DFT results

Au₁₄AgPd [Amm2, No. 38]
functional: DFT (r2SCAN)
bulk resistivity times mean free path along the axis where the product is largest: 12.9 ×10⁻¹⁶ Ω m²

LiNaK₂Se₂ [P4̄m2, No. 115]
functional: GW (G₀W₀@r²SCAN)
computed bandgap: 4.2 eV